We ran r2SCAN on Y8AsP3S4 (space group R-3m) and found that its optical dielectric constant (real part, 633 nm) is 1.5 and its imaginary part of the relative permittivity at 633 nm is 0.75. We ran r2SCAN on Y3C2Sb (space group P63/mmc) and found that its optical dielectric constant (real part, 633 nm) is 4.1 and its imaginary part of the relative permittivity at 633 nm is 13. We ran r2SCAN on CuAgIn2 (space group Amm2) and found that its optical dielectric constant (real part, 633 nm) is -20 and its imaginary part of the relative permittivity at 633 nm is 21. We ran r2SCAN on V6BP2 (space group P-62m) and found that its optical dielectric constant (real part, 633 nm) is -2.4 and its imaginary part of the relative permittivity at 633 nm is 29. When Ca3Au2Si3 (space group Cmcm) is calculated with r2SCAN, the optical dielectric constant (real part, 633 nm) is 5.1 and the imaginary part of the relative permittivity at 633 nm is 16. We ran r2SCAN on Hf2Ni2Cu (space group P4/mbm) and found that its optical dielectric constant (real part, 633 nm) is 0.46 and its imaginary part of the relative permittivity at 633 nm is 23. When Ba2Ag6Zn3 (space group P-62m) is calculated with r2SCAN, the optical dielectric constant (real part, 633 nm) is -15 and the imaginary part of the relative permittivity at 633 nm is 20. When La2Ni3OsSi4 (space group P-4m2) is calculated with r2SCAN, the optical dielectric constant (real part, 633 nm) is 2.1 and the imaginary part of the relative permittivity at 633 nm is 17. We ran r2SCAN on La2Ni4Al5 (space group Fmmm) and found that its optical dielectric constant (real part, 633 nm) is 3.0 and its imaginary part of the relative permittivity at 633 nm is 19. We ran r2SCAN on CaLaZn2Si2 (space group P-3m1) and found that its optical dielectric constant (real part, 633 nm) is 7.4 and its imaginary part of the relative permittivity at 633 nm is 21. We ran r2SCAN on BaMg2Ga (space group P4/nmm) and found that its optical dielectric constant (real part, 633 nm) is -7.6 and its imaginary part of the relative permittivity at 633 nm is 21. We ran r2SCAN on Ti2V3Mn (space group R-3m) and found that its optical dielectric constant (real part, 633 nm) is -0.60 and its imaginary part of the relative permittivity at 633 nm is 40. We ran r2SCAN on Cu5Au (space group Cm) and found that its optical dielectric constant (real part, 633 nm) is -11 and its imaginary part of the relative permittivity at 633 nm is 12. We ran r2SCAN on Sc4CSe2S (space group P2/m) and found that its optical dielectric constant (real part, 633 nm) is 5.5 and its imaginary part of the relative permittivity at 633 nm is 5.5. We ran r2SCAN on Hf5Ga2Bi (space group I4/mcm) and found that its optical dielectric constant (real part, 633 nm) is 4.5 and its imaginary part of the relative permittivity at 633 nm is 16. When AuGa (space group I4/mcm) is calculated with r2SCAN, the optical dielectric constant (real part, 633 nm) is 7.4 and the imaginary part of the relative permittivity at 633 nm is 24.